With DFT (r2SCAN), we obtain for NdCuGa<sub>3</sub> in I4mm a Nd 5d projected DOS at the Fermi level (states/eV per Nd atom) of 0.51, a Cu 3d projected DOS at the Fermi level (states/eV per Cu atom) of 0.071, a Ga 4s projected DOS at the Fermi level (states/eV per Ga atom) of 0.030 and a Ga 4p projected DOS at the Fermi level (states/eV per Ga atom) of 0.19.